Simulation summary

With GGA-PBEsol, we obtain for gamma-Nb$_{4}$N$_{3}$ a unit cell volume of 163.0 Å³ and a number of formula units Z of 2.

With vdW-DF3-opt2, we obtain for Ta$_{3}$In$_{3}$Al$_{2}$ [P$\bar{6}$2m, hexagonal] a unit cell volume of 150.0 Å³ and a number of atoms in the cell of 8.

With MACE-MPA-0 (machine-learned potential), we obtain for MoWPt$_{4}$Si$_{6}$ [Pm, monoclinic] a unit cell volume of 177.0 Å³ and a number of formula units Z of 1.

Calculations on Pb$_{3}$HfNb$_{2}$O$_{9}$ [Cmmm, orthorhombic] with r²SCAN yield a unit cell volume of 407.3 Å³ and a number of formula units Z of 2.

Calculations on scheelite ZrGeO$_{4}$ with PET-OMAD-S (machine-learned potential) yield a unit cell volume (24 atoms) of 249.3 Å³.

With r2SCANh, we obtain for TlAgZn$_{14}$S$_{16}$ [Cm, monoclinic] a unit cell volume of 1297 Å³, a number of atoms in the cell of 64 and a volume per atom of 20.26 Å³.

Calculations on La6Co13Bi [I4/mcm] with r²SCAN yield a unit cell volume (Z = 4) of 1533 Å³.

Calculations on ScTaPd6 [Amm2] with PET-OMat-S (machine-learned potential) yield a unit cell volume of 756.5 Å³ and a number of formula units Z of 6.

Calculations on Zr$_{2}$AgNiCu$_{2}$In$_{2}$ [P$\bar{4}$m2, tetragonal] with GGA-PBEsol yield a unit cell volume of 131.7 Å³, a number of atoms in the cell of 8 and a volume per atom of 16.46 Å³.

With r2SCAN+rVV10, we obtain for gamma-TiAl [P4/mmm] a unit cell volume (Z = 1) of 31.93 Å³.

Calculations on SnGe$_{7}$ [Cm, monoclinic] with PET-OMat-S (machine-learned potential) yield a unit cell volume of 407.7 Å³ and a number of formula units Z of 2.

With r²SCAN, we obtain for L12 Co$_{3}$Pt a unit cell volume of 48.84 Å³ and a number of atoms in the cell of 4.

With GGA-PBEsol, we obtain for zinc-blende FeN [F-43m] a unit cell volume of 73.42 Å³, a number of formula units Z of 4 and a volume per atom of 9.177 Å³.

With GGA-PBE, we obtain for BaSrZr$_{2}$O$_{6}$ [Fm$\bar{3}$m, cubic] a unit cell volume (40 atoms) of 595.4 Å³.

Calculations on tetragonal CsO2 [I4/mmm] with GGA-PBE yield a unit cell volume of 147.0 Å³ and a number of atoms in the cell of 6.

With r²SCAN, we obtain for Ce4B2N5 [C2/m] a unit cell volume (22 atoms) of 301.4 Å³.

Calculations on HfZr$_{3}$S$_{3}$Se$_{5}$ [Cm, monoclinic] with PET-OMat-S+D3(BJ) (machine-learned potential) yield a unit cell volume of 564.0 Å³ and a number of formula units Z of 2.

With r2SCAN+rVV10, we obtain for In$_{3}$AsTe$_{3}$ [Cm, monoclinic] a unit cell volume of 470.7 Å³, a number of atoms in the cell of 14 and a volume per atom of 33.62 Å³.

Calculations on CdZnTe$_{2}$ [R3m, rhombohedral] with DFT-LDA yield a unit cell volume (hexagonal axes) of 358.2 Å³, a number of formula units Z of 3 and a volume per atom of 29.85 Å³.

With GGA-PBEsol, we obtain for CuSiSb$_{2}$ [P4/mmm, tetragonal] a unit cell volume of 77.93 Å³ and a number of atoms in the cell of 4.

With revTPSS, we obtain for spinel Mg$_{2}$GeO$_{4}$ a unit cell volume of 566.4 Å³, a number of atoms in the cell of 56 and a volume per atom of 10.11 Å³.

With rigid-ion Morse (force field), we obtain for Ba$_{2}$ZrSnO$_{6}$ [Fm$\bar{3}$m, cubic] a unit cell volume of 575.8 Å³, a number of formula units Z of 4 and a volume per atom of 14.40 Å³.

Calculations on HfPbGe2O8 [Cmmm] with PET-OMAD-S (machine-learned potential) yield a unit cell volume (24 atoms) of 271.5 Å³.

With r²SCAN, we obtain for K$_{3}$Na$_{2}$OsO$_{6}$ [C2/m, monoclinic] a unit cell volume of 342.2 Å³ and a number of atoms in the cell of 24.

Calculations on W$_{3}$Tc [Pm$\bar{3}$n, cubic] with GGA-PBE yield a unit cell volume (Z = 2) of 125.6 Å³ and a volume per atom of 15.69 Å³.

Calculations on Sr(SH)I [P2$_{1}$/m, monoclinic] with r2SCAN+rVV10 yield a unit cell volume of 220.3 Å³, a number of formula units Z of 2 and a volume per atom of 27.54 Å³.

Calculations on Mn$_{4}$OsIr$_{2}$Ga [I$\bar{4}$m2, tetragonal] with r²SCAN yield a unit cell volume (Z = 2) of 222.1 Å³ and a volume per atom of 13.88 Å³.

Calculations on Hg3CdSe2Te2 [Pmm2] with Stillinger-Weber (force field) yield a unit cell volume of 246.5 Å³, a number of atoms in the cell of 8 and a volume per atom of 30.81 Å³.

With PET-OMat-S+D3(BJ) (machine-learned potential), we obtain for GeP [C2/m, monoclinic] a unit cell volume of 467.5 Å³ and a number of formula units Z of 12.

With r2SCAN+rVV10+SOC, we obtain for ZrTeFI [R3m] a unit cell volume (hexagonal axes) of 302.2 Å³ and a number of formula units Z of 3.

With PET-OMat-S (machine-learned potential), we obtain for cubic GeTe [Fm$\bar{3}$m, cubic] a unit cell volume of 216.1 Å³, a number of atoms in the cell of 8 and a volume per atom of 27.01 Å³.

Calculations on MgSn$_{2}$O$_{3}$ [Cmc2$_{1}$, orthorhombic] with GGA-PBE yield a unit cell volume (24 atoms) of 429.1 Å³.